With r²SCAN, we obtain for AgPd8Sn2 (Immm) a principal EFG component Vzz at the Ag site of 0.50 ×10²¹ V/m², an EFG asymmetry (Ag) of 0.36, a principal EFG component Vzz at the Sn site of 2.12 ×10²¹ V/m² and an EFG asymmetry (Sn) of 0.30.
Calculations on F4KNa3 (Cmmm) with r²SCAN yield a principal EFG component Vzz at the K site of 1.56 ×10²¹ V/m², an EFG asymmetry (K) of 0.81, an unsigned quadrupole coupling constant (QCC) of K of 2.28 MHz and a frequency of the uppermost K NQR line of 1.26 MHz.
With r2SCAN+rVV10, we obtain for Br3I2Ta (Pmmn) a principal EFG component Vzz at the Ta site of -24.2 ×10²¹ V/m², an EFG asymmetry (Ta) of 0.32, an unsigned quadrupole coupling constant (QCC) of Ta of 1851 MHz, a frequency of the uppermost Ta NQR line of 392 MHz, a principal EFG component Vzz at the I site of 38.2 ×10²¹ V/m² and an EFG asymmetry (I) of 0.70.
Calculations on C17H17BrClNO3 (P-1) with r2SCAN+rVV10 yield a principal EFG component Vzz at the N site of -10.2 ×10²¹ V/m², an EFG asymmetry (N) of 0.24, an unsigned quadrupole coupling constant (QCC) of N of 5.02 MHz, a frequency of the uppermost N NQR line of 4.07 MHz, a principal EFG component Vzz at the Br site of 73.8 ×10²¹ V/m² and an EFG asymmetry (Br) of 0.08.
With r²SCAN, we obtain for Cu5TiZn6 (Immm) a principal EFG component Vzz at the Ti site of -1.11 ×10²¹ V/m², an EFG asymmetry (Ti) of 0.18, an unsigned quadrupole coupling constant (QCC) of Ti of 6.64 MHz and a frequency of the uppermost Ti NQR line of 1.42 MHz.
Calculations on Ca3CoGa3 (C2/m) with r²SCAN yield a principal EFG component Vzz at the Co site of -3.14 ×10²¹ V/m², an EFG asymmetry (Co) of 0.79, an unsigned quadrupole coupling constant (QCC) of Co of 31.9 MHz and a frequency of the uppermost Co NQR line of 6.39 MHz.
Calculations on Ag2C2MgO6 (C2/m) with r²SCAN yield a principal EFG component Vzz at the Ag site of 5.86 ×10²¹ V/m², an EFG asymmetry (Ag) of 0.04, a principal EFG component Vzz at the Mg site of 0.41 ×10²¹ V/m², an EFG asymmetry (Mg) of 0.05, an unsigned quadrupole coupling constant (QCC) of Mg of 1.98 MHz and a frequency of the uppermost Mg NQR line of 0.595 MHz.
With r²SCAN, we obtain for O12PoTl6 (R-3) a principal EFG component Vzz at the Tl site of -27.0 ×10²¹ V/m², an EFG asymmetry (Tl) of 0.41, a principal EFG component Vzz at the Po site of 4.66 ×10²¹ V/m² and an EFG asymmetry (Po) of 0.00.